Simulation summary

Compound	Symmetry	Method	Result
monoclinic AgInTiTe3	No. 11	r²SCAN+rVV10	nearest neighbours (Ag–Te) 2.72 Å; nearest neighbours (Ti–Te) 2.73 Å; nearest neighbours (In–Te) 3.28 Å
monoclinic Y4AsPTe2	No. 10	r²SCAN+rVV10	nearest neighbours (Y–P) 2.80 Å; nearest neighbours (Y–As) 2.85 Å; nearest neighbours (Y–Te) 3.10 Å
orthorhombic Na4Ba3As4	No. 71	r²SCAN+rVV10	nearest neighbours (As–As) 2.51 Å; nearest neighbours (Na–As) 2.94 Å; nearest neighbours (Ba–As) 3.38 Å; nearest neighbours (Na–Ba) 3.44 Å
monoclinic K3AlS3	No. 12	r²SCAN+rVV10	nearest neighbours (Al–S) 2.22 Å; nearest neighbours (K–S) 3.02 Å
monoclinic Ac5Np2S12	No. 12	r²SCAN+rVV10	nearest neighbours (Np–S) 2.60 Å; nearest neighbours (Ac–S) 2.95 Å
monoclinic CaBi4S7	No. 8	r²SCAN+rVV10	nearest neighbours (Bi–S) 2.66 Å; nearest neighbours (Ca–S) 2.77 Å
Hf2RhAu	C2/m	r2SCAN	nearest neighbours (Hf–Rh) 2.70 Å; nearest neighbours (Hf–Au) 2.83 Å
Cs2CdHfTe4	Fddd	r²SCAN+rVV10	nearest neighbours (Hf–Te) 2.73 Å; nearest neighbours (Cd–Te) 2.84 Å; nearest neighbours (Cs–Te) 3.93 Å
Sr2TiMoO6	C2/m	r²SCAN+U	nearest neighbours (Ti–O) 1.95 Å; nearest neighbours (Mo–O) 2.00 Å; nearest neighbours (Sr–O) 2.55 Å
Sn4TeSeS2	P2/m	r²SCAN+rVV10	nearest neighbours (Sn–S) 2.88 Å; nearest neighbours (Sn–Se) 3.03 Å; nearest neighbours (Sn–Te) 3.09 Å
SrAl2Se4	Cccm	r²SCAN+rVV10	nearest neighbours (Al–Se) 2.38 Å; nearest neighbours (Sr–Se) 3.24 Å
Ca2Au6Si3	P-62m	r2SCAN	nearest neighbours (Au–Si) 2.41 Å; nearest neighbours (Ca–Au) 3.06 Å
orthorhombic NiIr2Zn3	No. 65	r2SCAN	nearest neighbours (Ni–Zn) 2.51 Å; nearest neighbours (Ir–Zn) 2.54 Å
trigonal Ca3Al4Si6	No. 164	r2SCAN	nearest neighbours (Si–Si) 2.46 Å; nearest neighbours (Al–Si) 2.48 Å; nearest neighbours (Ca–Si) 3.02 Å
Sc2Mg2IrIn6	P4/mmm	r2SCAN	nearest neighbours (Ir–In) 2.74 Å; nearest neighbours (Sc–In) 3.06 Å; nearest neighbours (Mg–In) 3.10 Å
tetragonal YAu4In	No. 123	r2SCAN	nearest neighbours (Au–Au) 2.90 Å; nearest neighbours (Au–In) 2.93 Å; nearest neighbours (Y–Au) 3.01 Å
orthorhombic NaBr·H2O	No. 51	r²SCAN+rVV10	nearest neighbours (O–H) 0.98 Å; nearest neighbours (Na–O) 2.34 Å; nearest neighbours (H–Br) 2.37 Å
trigonal FrNaHgF6	No. 149	r2SCAN	nearest neighbours (Hg–F) 2.08 Å; nearest neighbours (Na–F) 2.31 Å; nearest neighbours (Fr–F) 3.04 Å
monoclinic C4H8Cl4NOP	No. 14	r²SCAN+rVV10	nearest neighbours (C–H) 1.09 Å; nearest neighbours (C–N) 1.47 Å; nearest neighbours (P–O) 1.47 Å; nearest neighbours (C–Cl) 1.79 Å; nearest neighbours (P–Cl) 2.03 Å
monoclinic Y2Co3Ru3B4	No. 10	r2SCAN	nearest neighbours (Co–B) 2.10 Å; nearest neighbours (Ru–B) 2.17 Å; nearest neighbours (Y–B) 2.95 Å
triclinic C13H10CrO5	No. 2	r²SCAN+rVV10	nearest neighbours (H–O) 1.01 Å; nearest neighbours (H–C) 1.08 Å; nearest neighbours (C–O) 1.16 Å; nearest neighbours (C–C) 1.33 Å; nearest neighbours (Cr–C) 1.82 Å
rhombohedral Mg3Ni7B2	No. 166	r2SCAN	nearest neighbours (Ni–B) 1.97 Å; nearest neighbours (Ni–Ni) 2.43 Å; nearest neighbours (Mg–Ni) 2.81 Å
Sr2CdBr6	P-3	r²SCAN+rVV10	nearest neighbours (Cd–Br) 2.82 Å; nearest neighbours (Sr–Br) 3.10 Å
trigonal Cs3BiU2Se9	No. 164	r²SCAN+rVV10	nearest neighbours (U–Se) 2.62 Å; nearest neighbours (Bi–Se) 2.86 Å; nearest neighbours (Cs–Se) 3.81 Å
Ni2CoS4	Imma	r2SCAN	nearest neighbours (Ni–S) 2.16 Å; nearest neighbours (Co–S) 2.24 Å
NiCr3S6	R-3	r2SCAN	nearest neighbours (Cr–S) 2.35 Å; nearest neighbours (Ni–S) 2.40 Å
RbKHg2Cl6	C2/c	r²SCAN+rVV10	nearest neighbours (Hg–Cl) 2.34 Å; nearest neighbours (K–Cl) 3.00 Å; nearest neighbours (Rb–Cl) 3.19 Å
hexagonal CaPdGe	No. 187	r2SCAN	nearest neighbours (Pd–Ge) 2.50 Å; nearest neighbours (Ca–Pd) 3.16 Å
SrGaO(BO3)	Pbam	r2SCAN	nearest neighbours (B–O) 1.36 Å; nearest neighbours (Ga–O) 1.81 Å; nearest neighbours (Sr–O) 2.47 Å
rhombohedral Na2AgScI6	No. 146	r²SCAN+rVV10	nearest neighbours (Ag–I) 2.76 Å; nearest neighbours (Sc–I) 2.83 Å; nearest neighbours (Na–I) 3.08 Å
monoclinic Li3YSc2Se6	No. 12	r2SCAN	nearest neighbours (Sc–Se) 2.72 Å; nearest neighbours (Li–Se) 2.73 Å; nearest neighbours (Y–Se) 2.83 Å
orthorhombic YGe	No. 62	r2SCAN	nearest neighbours (Ge–Ge) 2.65 Å; nearest neighbours (Y–Ge) 2.97 Å